formula & symmetry & theory & result \\
\hline
BaAgTeF & P4/nmm & r2SCAN+rVV10 & cell volume (Z = 2) 195.8 Å³ \\
CuZrSbO$_5$ & No. 160 & r2SCAN+rVV10 & cell volume (hexagonal axes) 275.0 Å³; number of atoms in the cell 24; volume per atom 11.46 Å³ \\
Mg3CdCu4O8 & Pm & MACE-MPA-0 (machine-learned potential) & cell volume (16 atoms) 200.5 Å³; volume per atom 12.53 Å³ \\
B$_4$NAsSb$_2$ & No. 156 & PET-OMat-S (machine-learned potential) & cell volume (8 atoms) 115.6 Å³; volume per atom 14.44 Å³ \\
C$_6$H$_4$Br$_2$O$_2$Te & No. 7 & rVV10 & cell volume 427.7 Å³; number of formula units Z 2 \\
Sc3Cu2Zn & P4/mmm & GGA-PBEsol & cell volume (6 atoms) 102.1 Å³; volume per atom 17.01 Å³ \\
Co$_{16}$Al$_{15}$B (cobalt aluminum boride) & No. 2 & r²SCAN & cell volume (64 atoms) 712.3 Å³; volume per atom 11.13 Å³ \\
Nb$_2$Ru$_2$GeSi & No. 26 & PET-OMat-S (machine-learned potential) & cell volume 184.9 Å³; number of atoms in the cell 12 \\